Simulation summary

formula	space group	theory	remark	result
Sr2LaTaO6	C2/m	SevenNet-0 (machine-learned potential)	-	cell volume 310.2 Å³; number of atoms in the cell 20; volume per atom 15.51 Å³
PbC2Si5	Cm	HISS	-	unit cell volume (16 atoms) 250.0 Å³; volume per atom 15.62 Å³
FePd3Pt4	C2/m	DFT (r2SCAN)	-	unit-cell volume (16 atoms) 237.9 Å³
SrCoB3O7	Cmme	PBE+U	-	volume of the unit cell (Z = 4) 450.2 Å³
KBO2	R-3c	BEEF-vdW	-	volume of the conventional unit cell (hexagonal axes, Z = 18) 1098 Å³; volume per atom 15.25 Å³
ZrSi5Ge6	C222	DFT-PBEsol	-	unit cell volume (24 atoms) 544.3 Å³
Ti2CrSi6	C222	DFT-PBE	-	conventional cell volume 240.6 Å³; number of formula units Z 2; volume per atom 13.37 Å³
chromium tetraboride	Immm	hybrid DFT (HSE06)	-	unit-cell volume 72.34 Å³; number of formula units Z 2; volume per atom 7.234 Å³
In2Sn2Se5	C2/m	r2SCAN+rVV10	-	unit cell volume (Z = 2) 518.0 Å³
β-NiZn	Pm-3m	RPBE	-	cell volume 24.59 Å³; number of formula units Z 1
Y2CrO6	P42/nnm	DFT (r2SCAN)	-	cell volume V (18 atoms) 243.4 Å³
Co3Cu2	R-3m	DFT-PBEsol	-	volume of the unit cell (hexagonal axes) 161.7 Å³; number of formula units Z 3
RhPt5Ru4	P4/mmm	hybrid DFT (HSE06)	-	unit-cell volume 141.5 Å³; number of formula units Z 1
CsMgH3	Pmmn	DFT (r2SCAN)	-	unit cell volume (Z = 6) 519.6 Å³; volume per atom 17.32 Å³
Na4HgSb2	R-3m	PET-OMAD-S+D3(BJ) (machine-learned potential)	-	unit cell volume (hexagonal axes, 21 atoms) 644.1 Å³
Ti2GaZn3	R-3m	DFT-PBEsol	-	volume of the conventional unit cell (hexagonal axes, 18 atoms) 260.7 Å³
Sc2GaN3	P63/mmc	PET-MAD-S 1.6 (machine-learned potential)	-	cell volume V (Z = 2) 151.2 Å³
WMn	Cmmm	DFT-PBEsol	-	cell volume V (Z = 2) 53.76 Å³
CrN	P63/mmc	vdW-DF-cx	doubtful	unit cell volume 31.87 Å³; number of formula units Z 2
HoRh2Ge2	I4/mmm	DFT (r2SCAN)	-	unit cell volume 172.6 Å³; number of formula units Z 2
Y5Ag2Te	I4/mcm	DFT (r2SCAN)	-	unit cell volume 866.2 Å³; number of atoms in the cell 32; volume per atom 27.07 Å³
argentic oxide	P42/mmc	DFT-PBE	-	unit-cell volume (4 atoms) 60.34 Å³; volume per atom 15.09 Å³
YPtCu	P-6m2	DFT (r2SCAN)	-	cell volume 57.72 Å³; number of formula units Z 1
Eu2O2S	P-3m1	DFT (r2SCAN)	-	volume of the unit cell (Z = 1) 87.93 Å³; volume per atom 17.59 Å³